Computed values

formula	symmetry	functional	result
Mo₄Pt₃Cu	Cmm2	EAM (force field)	unit cell volume 247.3 Å³; number of formula units Z 2
Mn₄FeCo₇Si₄	P-43m	DFT-r2SCAN	unit cell volume (Z = 1) 173.6 Å³
CuSc₂ZrO	P4/mmm	mBEEF	unit cell volume 82.13 Å³; number of atoms in the cell 5; volume per atom 16.43 Å³
TmNi4Cd	F-43m	DFT-r2SCAN	unit cell volume (24 atoms) 330.0 Å³
SrPdZn2In	Imm2	DFT-r2SCAN	unit cell volume (10 atoms) 218.2 Å³
Ru₂Ir₂Co	R3m	DFT-PBEsol	unit cell volume (hexagonal axes, Z = 3) 197.5 Å³
BaSe₂O₆	R3	rVV10	unit cell volume (hexagonal axes) 647.1 Å³; number of atoms in the cell 27; volume per atom 23.97 Å³
YTaS₆	Pm	r2SCAN+D3(BJ)	unit cell volume 165.2 Å³; number of formula units Z 1; volume per atom 20.64 Å³
RaGe₂O₅	Cmce	DFT-HSE06	unit cell volume 822.4 Å³; number of formula units Z 8
TaFeCo₂	P4/mmm	DFT-r2SCAN	unit cell volume 51.96 Å³; number of formula units Z 1
CS₂	Pbcn	r2SCAN+D3(BJ)	unit cell volume (12 atoms) 316.2 Å³
PdCoGe2	Pmm2	DFT-PBEsol	unit cell volume 55.34 Å³; number of atoms in the cell 4
BaPdCr2O8	P-3	DFT-r2SCAN	unit cell volume 178.6 Å³; number of atoms in the cell 12
beta-LiAl	-	DFT (LDA)	unit cell volume (Z = 8) 242.5 Å³; volume per atom 15.15 Å³
magnesite (MgCO₃)	R-3c	PBEsol+D3	unit cell volume (hexagonal axes, 30 atoms) 276.8 Å³
NbRuPd2	P4/mmm	DFT-r2SCAN	unit cell volume 59.76 Å³; number of atoms in the cell 4; volume per atom 14.94 Å³